| crystal | symmetry | method | result |
|---|---|---|---|
| Y3Ca3Si4 | Amm2 | r²SCAN | energy above hull 60 meV/atom; cohesive energy 4.38 eV/atom; states at Fermi level 0.45 per eV per atom; unenhanced Sommerfeld coefficient 10.6 mJ/(mol K²); density 3.36 g/cm³ |
| AlBeHgCuTe4 | I-4 | r2SCAN, harmonic, at constant volume | harmonic heat capacity at 298 K by r2SCAN 185.6 J/(mol K) |
| CaNiPt3O8 | R-3m | r2SCAN+U | vibrational entropy (50 K) 17 J/(mol K); vibrational entropy (100 K) 57 J/(mol K); vibrational entropy (200 K) 147 J/(mol K); vibrational entropy (298 K) 231 J/(mol K); vibrational entropy (600 K) 422 J/(mol K); vibrational entropy (1000 K) 578 J/(mol K) |
| WV | Cmme | GGA-PBEsol | lowest optical phonon at the zone centre (negative if imaginary) 105.3 cm⁻¹; mean linear thermal expansion coefficient at 300 K 5.646 10⁻⁶/K; mean Grüneisen parameter at 300 K 1.607; heat capacity at constant pressure at 300 K 47.56 J/(mol K); entropy at 298.15 K 58.04 J/(mol K) |
| AuS | C2/m | r2SCAN+rVV10 | isochoric heat capacity (50 K) 17.8 J/(mol K); isochoric heat capacity (100 K) 28.0 J/(mol K); isochoric heat capacity (200 K) 40.6 J/(mol K); isochoric heat capacity (298 K) 45.2 J/(mol K); isochoric heat capacity (600 K) 48.6 J/(mol K); isochoric heat capacity (1000 K) 49.4 J/(mol K) |
| MgY3La4 | P4/mmm | r²SCAN | energy above hull 35 meV/atom; cohesive energy 3.73 eV/atom; states at Fermi level 0.93 per eV per atom; unenhanced Sommerfeld coefficient 17.52 mJ/(mol K²); density 5.01 g/cm³ |
| Al8Pd4Ba | I4/mmm | r²SCAN | energy above hull 87 meV/atom; cohesive energy 4.24 eV/atom; states at Fermi level 0.25 per eV per atom; unenhanced Sommerfeld coefficient 7.8 mJ/(mol K²); density 5.86 g/cm³ |
| Fe12YB6 | R-3m | r²SCAN | energy above hull 73 meV/atom; cohesive energy 5.31 eV/atom; states at Fermi level 0.56 per eV per atom; unenhanced Sommerfeld coefficient 25.1 mJ/(mol K²); density 6.90 g/cm³ |
| CdSr2C3N6 | C2/m | PET-OMAD-S (machine-learned potential) | mean linear thermal expansion coefficient at 300 K 9.633 10⁻⁶/K; mean Grüneisen parameter at 300 K 0.947; heat capacity at constant pressure at 300 K 213.6 J/(mol K); entropy at 298.15 K 264.6 J/(mol K) |
| half-Heusler PbAuGd | - | r²SCAN | energy above hull 0.0 meV/atom; cohesive energy 4.21 eV/atom; states at Fermi level 0.02 per eV per atom; unenhanced Sommerfeld coefficient 0.15 mJ/(mol K²); density 11.65 g/cm³; formation energy with spin-orbit coupling -0.807 eV/atom |
| LiYbPb | P-6m2 | r²SCAN | energy above hull 0.0 meV/atom; cohesive energy 2.73 eV/atom; states at Fermi level 1.24 per eV per atom; unenhanced Sommerfeld coefficient 8.73 mJ/(mol K²); density 8.69 g/cm³; formation energy with spin-orbit coupling -0.619 eV/atom |
| AgNi2Y3 | P4/mmm | r²SCAN | energy above hull 43 meV/atom; cohesive energy 4.40 eV/atom; states at Fermi level 0.69 per eV per atom; unenhanced Sommerfeld coefficient 9.72 mJ/(mol K²); density 6.59 g/cm³ |